- vacancy-ordered double perovskite cesium hexabromotellurate in Fm3̄m, cubic: DFT-PBE unit cell volume 1452 Å³, number of atoms in the cell 36
- Ga₂Ge₂IrRhRuZn in Pnn2, orthorhombic: DFT-r2SCAN cell volume (Z = 4) 478.1 Å³
- AsBr₂Ca₄P in P2/m, monoclinic: DFT-PBEsol cell volume V (8 atoms) 213.9 Å³
- CrCsF₇Fe in P2₁, monoclinic: r2SCAN+U unit cell volume (20 atoms) 300.2 Å³, volume per atom 15.01 Å³
- GaInSeTe in Ima2, orthorhombic: MACE-MPA-0 (machine-learned potential) unit cell volume (16 atoms) 472.3 Å³, volume per atom 29.52 Å³
- FeK₃O₁₂S₃ in R3̄, rhombohedral: r2SCAN+U volume of the conventional unit cell (hexagonal axes) 1692 Å³, number of atoms in the cell 114
- CaPd₃Sc₂ in P4/mmm, tetragonal: DFT-HSE06 cell volume (Z = 1) 116.8 Å³
- Nb2FeZn in Cmmm: DFT-r2SCAN unit-cell volume (8 atoms) 119.7 Å³
- Al₂FeLi₃O₆ in C2/m, monoclinic: r2SCAN+U volume of the unit cell 201.6 Å³, number of atoms in the cell 24, volume per atom 8.400 Å³
- InPt₂Sb in P6̄m2, hexagonal: DFT-r2SCAN cell volume (4 atoms) 81.56 Å³, volume per atom 20.39 Å³
- CsI₄NiRb in P2₁/m, monoclinic: r2SCAN+U+rVV10 volume of the unit cell 594.4 Å³, number of atoms in the cell 14, volume per atom 42.46 Å³
- C₅Ge₅SiSn in Pm, monoclinic: PBE+D3(BJ) cell volume V (12 atoms) 169.8 Å³
- Lu₃O₇Ta in Cmcm, orthorhombic: DFT-r2SCAN unit-cell volume 550.9 Å³, number of atoms in the cell 44
- In₄IrNiSc₂ in Amm2, orthorhombic: DFT-r2SCAN unit cell volume (16 atoms) 315.4 Å³
- KMnF₃ (potassium manganese trifluoride) in P4/mmm, tetragonal: DFT-r2SCAN unit-cell volume (5 atoms) 73.19 Å³, volume per atom 14.64 Å³
- Co2VGe2 in I4/mmm: DFT-r2SCAN unit cell volume 138.4 Å³, number of formula units Z 2
- Na5GaSe4 in P21/m: DFT-PBE unit cell volume 524.8 Å³, number of formula units Z 2, volume per atom 26.24 Å³
- O₈SiSrV₂ in P3̄, trigonal: DFT-HSE06 unit cell volume 160.0 Å³, number of formula units Z 1
- Sr(NH3)2Br2 in C2/m: r2SCAN+rVV10 volume of the unit cell (22 atoms) 369.8 Å³
- Cu₅Sn in R32, rhombohedral: DFT-PBEsol volume of the unit cell (hexagonal axes, 18 atoms) 234.9 Å³
- C₂CuGa₃La₂Os₄ in I4mm, tetragonal: DFT-PBEsol cell volume V (24 atoms) 374.9 Å³
- ScAlN2 in P4/mmm: rSCAN conventional cell volume 39.85 Å³, number of formula units Z 1, volume per atom 9.962 Å³
- Ag₂CaSe₄Sn in I4̄, tetragonal: DFT-r2SCAN unit cell volume (16 atoms) 473.6 Å³
- Cu₂GeSTe₃Zn in Cm, monoclinic: DFT-r2SCAN volume of the conventional unit cell (Z = 2) 396.9 Å³
- alpha-GeSe in Pnma: r2SCAN+rVV10 cell volume (8 atoms) 189.2 Å³
- CoHf₈RhZn₂ in I4/mmm, tetragonal: DFT-r2SCAN cell volume V 453.9 Å³, number of atoms in the cell 24, volume per atom 18.91 Å³
- Cd₂HgTe₃ in Pmn2₁, orthorhombic: DFT-r2SCAN cell volume 424.0 Å³, number of formula units Z 2
- NiNb₂O₆ (nickel(II) niobate) in C2/m, monoclinic: DFT-PBEsol unit-cell volume (18 atoms) 213.0 Å³
- RbCdF₃ (rubidium cadmium trifluoride) in Pm3̄m, cubic: DFT-PBE volume of the conventional unit cell 91.29 Å³, number of atoms in the cell 5
- ordered CdSe₀.₆Te₀.₄ in Imm2, orthorhombic: PET-OMat-S+D3(BJ) (machine-learned potential) volume of the conventional unit cell 618.9 Å³, number of atoms in the cell 20
- SnSiGeO6 in P1: MACE-MPA-0 (machine-learned potential) volume of the unit cell 137.4 Å³, number of formula units Z 1
- ErNO₄ in Aem2, orthorhombic: r2SCAN+rVV10 volume of the conventional unit cell (Z = 4) 280.1 Å³